DFT results

CsKNa2I4 (space group P2/m)
functional: r²SCAN+rVV10
atomic volume: 40.7 Å³ per atom

Mg4V2O9 (space group P-3c1), at T = 300 K
functional: r²SCAN
frequency at 50% cumulative lattice thermal conductivity for 100 nm grains: 98 cm^-1
frequency at 90% cumulative lattice thermal conductivity for 100 nm grains: 254 cm^-1

MgCdSe2 (space group P-4m2), Li_Mg defect
functional: r²SCAN+rVV10 with HSE06 band edges
remark: further charges may be stable
number of unpaired electrons per defect of charge 0: 1
number of unpaired electrons per defect of charge -1: 0.00

Sn3Ge (space group Pmc21)
functional: r²SCAN
magnetization M: 0.00 Bohr magnetons per atom